Simulation summary

According to HSE06, Nb2Au in P4/nmm (remark: doubtful: it includes the strain energy of another functional's geometry) has an enthalpy of formation of -0.13 eV/atom.